compound  space group  theory  result
Be4 Nb1 Ru1  F4̄3m  the RPA on formation and cohesion (on r²SCAN's orbitals)  cohesive energy E_coh from ACFDT-RPA 4.80 eV per atom; RPA formation energy -0.414 eV per atom
SrHfAs2  R-3m  the RPA on formation and cohesion (on r²SCAN's orbitals)  cohesive energy E_coh from ACFDT-RPA 4.60 eV per atom
MnP-type nickel monogermanide  -  the RPA on formation and cohesion (on r²SCAN's orbitals)  cohesive energy E_coh from ACFDT-RPA 4.30 eV per atom; RPA formation energy -0.243 eV per atom
chalcopyrite NaPN₂  I4̄2d  the RPA on formation and cohesion (on r²SCAN's orbitals)  cohesive energy E_coh from ACFDT-RPA 4.16 eV per atom; RPA formation energy -0.69 eV per atom